r²SCAN predicts that AmLi2N2 [P-3m1] has a convex hull distance ΔE_hull of 0.0 meV atom⁻¹, a cohesive energy E_c of 3.89 eV per atom, a Fermi-level density of states of 0.18 per eV per atom, a band value of the electronic specific heat coefficient of 2.15 mJ/(mol K²), a crystal density of 8.22 g/cc and a heat of formation with spin-orbit effects included of -0.959 eV per atom.
r²SCAN predicts that Au4NbTa [Cmmm] has a convex hull distance ΔE_hull of 15 meV atom⁻¹, a cohesive energy E_c of 4.80 eV per atom, a Fermi-level density of states of 0.58 per eV per atom, a band value of the electronic specific heat coefficient of 8.22 mJ/(mol K²), a crystal density of 16.85 g/cc and a heat of formation with spin-orbit effects included of -0.144 eV per atom.
r²SCAN predicts that OPbZr3 [Cmcm] has a convex hull distance ΔE_hull of 120 meV atom⁻¹, a cohesive energy E_c of 5.80 eV per atom, a Fermi-level density of states of 0.71 per eV per atom, a band value of the electronic specific heat coefficient of 8.35 mJ/(mol K²), a crystal density of 8.84 g/cc and a heat of formation with spin-orbit effects included of -1.264 eV per atom.
r²SCAN predicts that Au5SbZn [P4/mmm] has a convex hull distance ΔE_hull of 79 meV atom⁻¹, a cohesive energy E_c of 3.04 eV per atom, a Fermi-level density of states of 0.36 per eV per atom, a band value of the electronic specific heat coefficient of 5.95 mJ/(mol K²), a crystal density of 14.44 g/cc and a heat of formation with spin-orbit effects included of -0.020 eV per atom.
r²SCAN predicts that V6CoIr [Pm-3] has a convex hull distance ΔE_hull of 13 meV atom⁻¹, a cohesive energy E_c of 5.33 eV per atom, a Fermi-level density of states of 0.56 per eV per atom, a band value of the electronic specific heat coefficient of 10.56 mJ/(mol K²), a crystal density of 8.93 g/cc and a heat of formation with spin-orbit effects included of -0.353 eV per atom.
r²SCAN gives LaPtCu2 [R3m] a convex hull distance ΔE_hull of 95 meV atom⁻¹, a cohesive energy E_c of 4.89 eV per atom, a Fermi-level density of states of 0.39 per eV per atom, a band value of the electronic specific heat coefficient of 3.68 mJ/(mol K²), a crystal density of 9.83 g/cc and a heat of formation with spin-orbit effects included of -0.526 eV per atom.
r²SCAN predicts that AlCuPd2 [P4/mmm] has a convex hull distance ΔE_hull of 18 meV atom⁻¹, a cohesive energy E_c of 4.54 eV per atom, a Fermi-level density of states of 0.18 per eV per atom, a band value of the electronic specific heat coefficient of 1.72 mJ/(mol K²) and a crystal density of 9.28 g/cc.
r²SCAN predicts that MoTa8W2 [C2/m] has a convex hull distance ΔE_hull of 8 meV atom⁻¹, a cohesive energy E_c of 7.83 eV per atom, a Fermi-level density of states of 0.83 per eV per atom, a band value of the electronic specific heat coefficient of 21.4 mJ/(mol K²), a crystal density of 16.63 g/cc and a heat of formation with spin-orbit effects included of -0.082 eV per atom.
r²SCAN gives Ag5Al4Ba2Ga [Amm2] a convex hull distance ΔE_hull of 0.0 meV atom⁻¹, a cohesive energy E_c of 3.29 eV per atom, a Fermi-level density of states of 0.34 per eV per atom, a band value of the electronic specific heat coefficient of 9.6 mJ/(mol K²) and a crystal density of 6.21 g/cc.
r²SCAN predicts that AuCa2Zn [Amm2] has a convex hull distance ΔE_hull of 21 meV atom⁻¹, a cohesive energy E_c of 2.83 eV per atom, a Fermi-level density of states of 0.63 per eV per atom, a band value of the electronic specific heat coefficient of 5.92 mJ/(mol K²), a crystal density of 5.54 g/cc and a heat of formation with spin-orbit effects included of -0.578 eV per atom.
r²SCAN predicts that Mg2ScZr [P4mm] has a convex hull distance ΔE_hull of 0.0 meV atom⁻¹, a cohesive energy E_c of 3.34 eV per atom, a Fermi-level density of states of 0.39 per eV per atom, a band value of the electronic specific heat coefficient of 3.68 mJ/(mol K²) and a crystal density of 3.31 g/cc.
r²SCAN+rVV10 predicts that RhTe2Y6 [Pnma] has a convex hull distance ΔE_hull of 4 meV atom⁻¹, a cohesive energy E_c of 5.04 eV per atom, a Fermi-level density of states of 0.53 per eV per atom, a band value of the electronic specific heat coefficient of 11.34 mJ/(mol K²), a crystal density of 5.91 g/cc and a heat of formation with spin-orbit effects included of -0.937 eV per atom.
r²SCAN+rVV10 predicts that Ni5PtTe12 [C2/m] has a convex hull distance ΔE_hull of 12 meV atom⁻¹, a cohesive energy E_c of 3.64 eV per atom, a Fermi-level density of states of 0.46 per eV per atom, a band value of the electronic specific heat coefficient of 19.4 mJ/(mol K²), a crystal density of 7.84 g/cc and a heat of formation with spin-orbit effects included of -0.261 eV per atom.
r²SCAN+U gives Ag3F7Fe [Cmmm] a convex hull distance ΔE_hull of 2 meV atom⁻¹, a Fermi-level density of states of 0.31 per eV per atom, a band value of the electronic specific heat coefficient of 7.9 mJ/(mol K²) and a crystal density of 5.47 g/cc.
r²SCAN predicts that AgCaInY [F-43m] has a convex hull distance ΔE_hull of 7 meV atom⁻¹, a cohesive energy E_c of 3.33 eV per atom, a Fermi-level density of states of 0.57 per eV per atom, a band value of the electronic specific heat coefficient of 5.36 mJ/(mol K²) and a crystal density of 5.66 g/cc.
r²SCAN gives Er4Ge4InNi2 [C2/m] a convex hull distance ΔE_hull of 0.0 meV atom⁻¹, a Fermi-level density of states of 0.28 per eV per atom, a band value of the electronic specific heat coefficient of 7.3 mJ/(mol K²) and a crystal density of 9.38 g/cc.
r²SCAN+rVV10 gives Te20TiZr3 [Amm2] a convex hull distance ΔE_hull of 4 meV atom⁻¹, a cohesive energy E_c of 3.57 eV per atom, a Fermi-level density of states of 0.03 per eV per atom, a band value of the electronic specific heat coefficient of 1.7 mJ/(mol K²), a crystal density of 5.94 g/cc and a heat of formation with spin-orbit effects included of -0.524 eV per atom.
r²SCAN gives CdHg2 [I4/mmm] a convex hull distance ΔE_hull of 8 meV atom⁻¹, a cohesive energy E_c of 0.66 eV per atom, a Fermi-level density of states of 0.28 per eV per atom, a band value of the electronic specific heat coefficient of 1.95 mJ/(mol K²), a crystal density of 11.92 g/cc and a heat of formation with spin-orbit effects included of -0.017 eV per atom.
r²SCAN predicts that CaIrZn3 [P4/nmm] has a convex hull distance ΔE_hull of 39 meV atom⁻¹, a cohesive energy E_c of 3.09 eV per atom, a Fermi-level density of states of 0.42 per eV per atom, a band value of the electronic specific heat coefficient of 4.90 mJ/(mol K²), a crystal density of 7.40 g/cc and a heat of formation with spin-orbit effects included of -0.360 eV per atom.
r²SCAN gives VP2 [I4/mcm] a convex hull distance ΔE_hull of 134 meV atom⁻¹, a cohesive energy E_c of 4.34 eV per atom, a Fermi-level density of states of 0.17 per eV per atom, a band value of the electronic specific heat coefficient of 1.23 mJ/(mol K²) and a crystal density of 4.51 g/cc. Experiment gives VP2 (C2/m) a density of 4.557 g/cm³ (X-ray).
r²SCAN predicts that Al4Cu9La [I4/mcm] has a convex hull distance ΔE_hull of 0.0 meV atom⁻¹, a cohesive energy E_c of 4.13 eV per atom, a Fermi-level density of states of 0.44 per eV per atom, a band value of the electronic specific heat coefficient of 14.6 mJ/(mol K²) and a crystal density of 6.81 g/cc.
r²SCAN gives YPtAl3 [Pnma] a convex hull distance ΔE_hull of 62 meV atom⁻¹, a cohesive energy E_c of 5.00 eV per atom, a Fermi-level density of states of 0.35 per eV per atom, a band value of the electronic specific heat coefficient of 4.15 mJ/(mol K²), a crystal density of 6.43 g/cc and a heat of formation with spin-orbit effects included of -0.881 eV per atom.
r²SCAN predicts that Ga4Rh3Y2Zn [P-4m2] has a convex hull distance ΔE_hull of 78 meV atom⁻¹, a cohesive energy E_c of 4.49 eV per atom, a Fermi-level density of states of 0.56 per eV per atom, a band value of the electronic specific heat coefficient of 13.2 mJ/(mol K²) and a crystal density of 7.79 g/cc.
r²SCAN gives Sr3Sc2In9 [Immm] a convex hull distance ΔE_hull of 71 meV atom⁻¹, a cohesive energy E_c of 3.01 eV per atom, a Fermi-level density of states of 0.46 per eV per atom, a band value of the electronic specific heat coefficient of 15.1 mJ/(mol K²) and a crystal density of 5.95 g/cc.